Calculated properties

Formula  Symmetry  Case  Theory  Remark  Result
SrAl2S4 (strontium thioaluminate)  Fddd, #70  for T = 600 K  DFT (r2SCAN)  -  intragrain lattice thermal conductivity along a for a grain size of 100 nm 1.7 W/(m·K); intragrain lattice thermal conductivity along b for a grain size of 100 nm 1.5 W/(m·K); lattice thermal conductivity along the c axis within a single 100 nm grain 0.76 W/(m·K)
FePtNi2  P4/mmm, #123  -  SevenNet-0 (machine-learned potential)  -  bulk elastic modulus 125 GPa
beta-silver metavanadate  Cm, #8  v(Ag), 2a (0.3, 0, 0.91)  r2SCAN with HSE06 band edges  further charges may be stable  photoluminescence linewidth at room temperature for recombination of a conduction-band electron with the defect in charge state 0 0.43 eV
NiO(100) covered by NdS(100)  -  -  r2SCAN+rVV10  this method failed a lab check: work of separation  ideal work of separation (W_sep) 1.45 J/m^2
Ca2ZnMoO6  R3, #146  -  DFT (r2SCAN)  -  phonon cut-off frequency ν_max 804 cm⁻¹; highest zone-centre LO frequency 804 cm⁻¹; mean phonon frequency 332 cm⁻¹; Debye temperature from the mean phonon frequency 636 K; widest gap in the phonon density of states 81 cm⁻¹; zero-point vibrational energy 61.7 meV per atom
amorphous Si38Al37Ca25 oxide  -  -  r2SCAN+rVV10  a learned potential made the glass; this method failed its lab check; its conductivities tend to be low  Allen–Feldman thermal conductivity κ_AF at room temperature 0.954 W/(m·K); thermal diffusivity α at room temperature 0.470 mm²/s
Y6ZrO12  R-3, #148  -  DFT (r2SCAN)  without LO-TO splitting  highest phonon wavenumber at q = 0 (without LO–TO splitting) 697 cm⁻¹
MnAlW2O8  Pc, #7  -  r2SCAN+U and HSE06  signs depend on the cell's orientation  piezoelectric stress coefficient e11 -0.18 C/m²; piezoelectric stress coefficient e12 -0.25 C/m²; piezoelectric stress coefficient e13 -0.03 C/m²; piezoelectric stress coefficient e15 0.49 C/m²; piezoelectric stress coefficient e24 0.14 C/m²; piezoelectric stress coefficient e26 -0.09 C/m²